compound	symmetry	case	functional	remark	result	lab value
rhombohedral BiScSe3	#160	-	r2SCAN+SOC	The undoped crystal's own electrons and holes change the coefficient by 10 μV/K or more up to 10¹⁸ per cm³ at 600 K and up to 10¹⁹ at 900 K, and the second set's often at heavier doping and lower temperature too. Those values hang on the gap, and on giving electrons and holes the same relaxation time. r2SCAN usually makes a gap too narrow. HSE06 gives these bands a gap of 0.65 eV	intrinsic conductivity normalised by the relaxation time τ at 300 K 4.3e-05 ×10¹⁸ per Ω m s; intrinsic conductivity normalised by the relaxation time τ at 600 K 0.018 ×10¹⁸ per Ω m s; intrinsic conductivity normalised by the relaxation time τ at 900 K 0.18 ×10¹⁸ per Ω m s	-
GaN/a-Be0.9Si0.1O1.1 interface	-	-	dielectric-dependent PBE0	a learned potential made the glass	theoretical band-gap energy of the gate insulator 8.483 eV	-
Zn8Se3Te5	P3m1	-	r2SCAN meta-GGA	-	ΔHf -0.64 eV per atom	-
cubic Zr6PtPd	#200	-	HSE06 hybrid DFT	-	ΔHf -0.47 eV per atom	-
monoclinic Pd8SnTe2	#12	-	r2SCAN meta-GGA	-	ΔHf -0.36 eV per atom	-
orthorhombic C3H10Mn2N2Se2	#36	-	r2SCAN+rVV10 and HSE06	-	static dielectric constant κ 4.8	-
orthorhombic ErCoC2	#38	-	r2SCAN meta-GGA	-	average Bader charge of Er 1.82 e; average Bader charge of Co 0.13 e; average Bader charge of C -0.97 e	-
Pm-3m ScAl3(100) covered by Pnma Ir3Si4(100)	-	-	r2SCAN+rVV10	-	ideal work of separation (W_sep) 2.94 J m-2; shortest interatomic distance across the interface 2.36 angstrom; work function difference (Ir3Si4 minus ScAl3) 0.481 eV	-
monoclinic Sr7Os4O19(100)	#12	terminated by 2 O, with Sr beneath	r2SCAN meta-GGA	-	mean in-plane tensile surface stress 0.1 N/m	-
C4H7LiO2	P21/c	-	r2SCAN+rVV10	without LO-TO splitting	maximum zone-center phonon frequency (no LO-TO splitting) 3095 cm^-1	-
rhombohedral La2ZnNiO6	#148	-	r2SCAN+U	-	E_above_hull 2 meV per atom; crystal density 7.19 g/cc	-
orthorhombic Bi(SO4)F	#62	-	r2SCAN meta-GGA	-	conduction-band density-of-states effective mass 4.5 m₀; effective density of states for electrons at T = 300 K 2.4e+20 cm⁻³; CB1–CB2 separation 0.00 eV; hole mass 0.90 m₀; density-of-states mass md* for holes 1.7 m₀; effective density of states in the valence band at 300 K 5.4e+19 cm⁻³	-
tetragonal CdZn4Se5	#119	-	r2SCAN+SOC	-	σa/τ (undoped, 900 K) 0.00051 ×10¹⁸ per Ω m s; intrinsic electrical conductivity in the c direction divided by the relaxation time at 900 K 0.00048 ×10¹⁸ per Ω m s	-
double perovskite Cs2NaScF6	-	-	r2SCAN meta-GGA	-	crystal density 4.33 g/cc; decomposition energy ΔEd (compound minus competing phases) -34 meV per atom; crystal binding energy relative to isolated atoms 4.76 eV per atom	-
tetragonal CaAgTeF	#129	-	r2SCAN meta-GGA	-	peak center of the strongest Raman line 213 cm^-1; percentage of the total Raman spectral area in the strongest line 25; absolute Raman efficiency of the dominant peak 350 ×10⁻⁹ per cm per sr; total Raman scattering efficiency 1400 ×10⁻⁹ per cm per sr; directionally averaged high-frequency permittivity 6.09	-
Ga2SnBi2	P4/mbm	-	r2SCAN+rVV10	-	interband part of Im ε(ω) at a photon energy of 3 eV 12; interband part of Im ε(ω) at a photon energy of 5 eV 2.2	-
alpha-cobalt diiodide	#164	at the r2SCAN+U+rVV10 geometry	LC-ωPBE	-	theoretical minimum vertical gap between the valence and conduction bands 7.57 eV	-
orthorhombic NiPt3	#47	-	r2SCAN meta-GGA	-	plasma energy ħω_p 6.50 eV; square root of the mean-square Fermi velocity 4.80 ×10⁵ m/s; ρ0 × λ 6.46 ×10⁻¹⁶ Ω m²; lowest plasma frequency ωp 5.92 eV; maximum plasma frequency 7.12 eV; ρλ product along the best axis 5.67 ×10⁻¹⁶ Ω m²	-
Li2Al3AsS4	I-4m2	-	the RPA on formation and cohesion (on r2SCAN's orbitals)	from grey As	E_f (RPA) -1.33 eV per atom	-
bilayer with Bi2Te2Se on top of WSi2N4	-	-	r2SCAN+rVV10	-	binding energy between the layers 16.19 meV/Å²; interlayer distance d 3.529 angstrom; interface dipole Δ 0.146 eV	-
ZrTiAg	I4mm	-	r2SCAN meta-GGA	-	incompressibility 113 GPa	-
hexagonal WCoP2	#194	-	r2SCAN meta-GGA	-	NN Co–P separation 2.25 angstrom; NN W–P separation 2.47 angstrom	-
marcasite-type ruthenium diphosphide	-	-	r2SCAN meta-GGA	-	theoretical electronic band gap 0.62 eV	optical gap 0.8 eV (298 K)
monoclinic Ba4Zn2BiSb3	#8	-	r2SCAN meta-GGA	-	volume 37.2 Å³/atom	-